Calculated properties

crystal, space group, case, theory, remark, result
β-sodium gallate, -, "Na-site Mg, at the allowed chemical potentials that minimize its formation energy", r2SCAN with HSE06 band edges, further charges may be stable, energy of formation for net charge +1 with the electron chemical potential at the VBM -3.07 eV; energy of formation for net charge 0 with the electron chemical potential at the VBM 1.46 eV
BaAgScS3, Pnma, "S vacancy, site 4c at 0.11 0.25 0.86", r2SCAN with HSE06 band edges, further charges may be stable, photoluminescence linewidth at 300 K for recombination of a conduction-band electron with the defect in charge state +2 0.44 eV
Ti2Fe4AlGa, P4/mmm, 1 + 1 superlattice, LDA, -, calculated band gap Eg 0.0 eV
C15H10F2N2O5, Pc, -, r2SCAN+rVV10, -, E_form -0.3 eV atom⁻¹
Na3LiU2S6, C2/m, -, r2SCAN, -, DOS at the Fermi level 0.18 per eV per atom
"I-42d AgGaTe2(101)/I-42d CdSnAs2(101) heterointerface, lattice match 2", -, -, r2SCAN+rVV10 with HSE06 band edges, this method missed its lab check, VBO (AgGaTe2 relative to CdSnAs2) -0.33 eV; CBO (AgGaTe2 relative to CdSnAs2) 0.53 eV
Ni4Cd3Al, I4/mmm, -, HSE06, -, E_form -0.1 eV atom⁻¹
ScZr2Fe9, R-3m, -, r2SCAN, -, shear modulus G 77.2 GPa; Young's modulus (Y) 196 GPa; negative ratio of transverse to axial strain 0.27; ρ_calc 7.06 g/cm^3; bulk modulus under hydrostatic loading 143 GPa; universal anisotropic index 0.08
CH4N3Rb (rubidium guanidinate), Pnma, p-type carriers, HSE06 with spin–orbit coupling, -, peak relaxation-time-normalized power factor at 300 K 7.8 ×10¹⁰ W/(m K² s); peak relaxation-time-normalized power factor at 600 K 18 ×10¹⁰ W/(m K² s); peak relaxation-time-normalized power factor at 900 K 23 ×10¹⁰ W/(m K² s)
pyrochlore Nd2Tc2O7, -, 600 K, r2SCAN, -, cutoff frequency for 50% of the phonon heat transport in 100 nm grains 67 cm^-1; cutoff frequency for 90% of the phonon heat transport in 100 nm grains 270 cm^-1
Pd2Pt3, I4/mmm, -, r2SCAN, -, shear modulus G 62 GPa; Young's modulus (Y) 170 GPa
Ca2Pd5Zn2Bi, P4/mbm, -, r2SCAN, -, Ca-site Vzz -1.48 ×10²¹ V/m²; Ca quadrupolar asymmetry parameter ηQ 0.07; Ca NQCC (absolute value) 1.46 MHz; highest-frequency Ca NQR line 0.312 MHz; Zn-site Vzz -6.99 ×10²¹ V/m²; Zn quadrupolar asymmetry parameter ηQ 0.18
La5RuPb3, P63/mcm, "(11-20) surface, La termination above 2 Pb", r2SCAN, -, γ_surf 0.8 J m-2
CsCoCrF6, C2/m, -, r2SCAN+U, -, 2p-projected electron count per F site in the occupied bands 5.7; band center ε_2p − E_VBM of occupied F states -4.35 eV
InAl4As4P, R3m, -, PBEsol, without LO-TO splitting, highest-frequency Γ mode without LO–TO splitting 428 cm^-1
Fm-3m CaF2(110)/Pm-3m SrTiO3(110) heterointerface, -, -, r2SCAN+rVV10 with HSE06 band edges, -, VBO (CaF2 relative to SrTiO3) -3.03 eV; CBO (CaF2 relative to SrTiO3) 3.12 eV
Ga4AlP4As, Imm2, -0.8% biaxial strain in the (010) plane, GFN1-xTB (tight binding), -, "total energy per atom referenced to zero strain 1.230 meV atom⁻¹; average in-plane normal stress (+ tensile, − compressive) -1.108 GPa"
Hg4SSe2Te, I-42m, -, PBEsol, -, ΔE vs. P-4m2 order 1.028 meV atom⁻¹
Hf2ZnC, R3m, -, r2SCAN, -, ⟨q_Bader⟩(Hf) 1.59 e; ⟨q_Bader⟩(Zn) -0.92 e; ⟨q_Bader⟩(C) -2.26 e
TiNbAs, Pmmn, -, r2SCAN, -, Ti-site Vzz -5.78 ×10²¹ V/m²; Ti quadrupolar asymmetry parameter ηQ 0.07; Ti NQCC (absolute value) 34.5 MHz; highest-frequency Ti NQR line 7.40 MHz; Nb-site Vzz 2.57 ×10²¹ V/m²; Nb quadrupolar asymmetry parameter ηQ 0.33
PtCu3, C2/m, -, HSE06, without LO-TO splitting, highest-frequency Γ mode without LO–TO splitting 235 cm^-1
Sr2ScUS6, P21/c, -, r2SCAN shifted to the HSE06 gap, -, "calculated onset energy in excess of the band gap Eg 0.53 eV; direct absorption edge (α = 10 μm⁻¹) 3.17 eV; linear absorption coefficient (direct transitions, 589 nm) 0.00 per μm; maximum theoretical PV efficiency for a 0.5-micrometer-thick absorber (direct absorption only) 4.5 %"
CdZn3Se3Te, Ima2, -, PET-MAD-S 1.6+D3(BJ) (machine-learned potential), -, transverse elastic wave velocity in the polycrystal 2.067 km/s; θD from the mean sound velocity 234.9 K
amorphous Ta61W39 oxide, -, -, r2SCAN with HSE06's shift, a learned potential made the glass, calculated optical band gap (Tauc) 4.150 eV; refractive index (633 nm) 2.046